Crystal; Space group; System; lab value; Theory; Remark; Result
crystalline TiZrN2/Al2O3 gate stack, interfacial oxygen 4.5 nm⁻²; -; -; -; r²SCAN with HSE06 band edges; "a learned potential made the glass; doubtful"; hole barrier 3.387 eV
Ba2In7Ga; P-4m2; -; -; r²SCAN; -; volume 29.5 Å³/atom
Cu3PSe4; I-42m; holes; -; HSE06 + SOC; -; "highest power factor over relaxation time (300 K) 12 ×10¹⁰ W/(m K² s); highest power factor over relaxation time (600 K) 45 ×10¹⁰ W/(m K² s); highest power factor over relaxation time (900 K) 81 ×10¹⁰ W/(m K² s)"
La3Al2Sn4; C2/m; -; -; r²SCAN; -; "absorption of a small sphere in water (400 to 700 nm) 15 μm²/μm³; absorption of a small sphere in water (700 to 1350 nm) 6.1 μm²/μm³"
Ba5Cr3O13; P21; -; -; r²SCAN+U; -; "electron density of states mass 16 m_e; effective density of conduction states at 300 K 1.6e+21 per cm³; distance to the next conduction band of its spin 0.00 eV; distance to the conduction bottom of the other spin 0.09 eV; hole mass 43 m_e; hole density of states mass 10 m_e"
monoclinic K3Co(CN)6; -; -; -; r²SCAN; -; "electron mass (at 18° from the normal to the ab plane) 24 m_e; electron mass (at 18° from a) 38 m_e; electron mass (along b) 41 m_e"
BaAg2GeS4; I-42m; -; -; an optimally tuned hybrid (PBE-based); -; "tuned share of exact exchange at short range 28.2 %; spread of the Wannier function that it's tuned on 2.45 Å²"
K2MnS2; Ibam; at 300 kelvin; -; r²SCAN+rVV10; -; "frequency below which heat is carried (50%) 48 cm-1; frequency below which heat is carried (90%) 121 cm-1"
BaCaS2O8; R-3; -; -; SCAN+rVV10; -; volume 13.6 Å³/atom
rutile-type ZrO2; P42/mnm; -; ZrO2 (monoclinic, P21/c): highest zone-centre phonon 757 cm⁻¹ (highest Raman-active mode, Raman spectroscopy); PBEsol; without LO-TO splitting; highest zone-center phonon 769 cm-1
GdPtP(11-20) surface; P-6m2; thickness t = 4.1 Å; -; HSE06; doubtful; work function 3.73 eV
Ir3Sn2Ge2; C2/m; -; -; r²SCAN; -; "nearest neighbours (Ir–Ge) 2.45 Å; nearest neighbours (Ir–Sn) 2.68 Å"